Crystal, Symmetry, Theory, Result
Nd3CuGa3, C2/m, DFT (r2SCAN), unit cell volume 667.0 Å³; number of atoms in the cell 28
spiroffite-type Co2Te3O8, -, DFT (r2SCAN), unit cell volume (52 atoms) 754.5 Å³
NiSc2SiO6, R-3, DFT (r2SCAN), "unit cell volume (hexagonal axes, 30 atoms) 294.2 Å³"
MgHgSe2, P3m1, MACE-MPA-0 (machine-learned potential), unit cell volume 116.3 Å³; number of formula units Z 1
Gd3Os, Pnma, DFT (r2SCAN), unit cell volume (Z = 4) 437.1 Å³
Y9Al3S2O, P-3m1, DFT (r2SCAN), unit cell volume 372.2 Å³; number of atoms in the cell 15; volume per atom 24.81 Å³
SrS3 (strontium trisulfide), Aea2, hybrid DFT (HSE06), unit cell volume (Z = 4) 407.1 Å³
ZnCd4S2Te3, Cm, DFT-PBEsol, unit cell volume 579.8 Å³; number of formula units Z 2
Ni18SiSb17, P-62m, DFT (r2SCAN), unit cell volume 607.0 Å³; number of formula units Z 1
Ca2Nb2SnGe, Cmcm, DFT (r2SCAN), unit cell volume 564.7 Å³; number of formula units Z 4
SnTeS4, P2/m, BEEF-vdW, unit cell volume (6 atoms) 159.0 Å³
Ca2HfSnN4, C2/m, r2SCAN+rVV10, unit cell volume (16 atoms) 207.8 Å³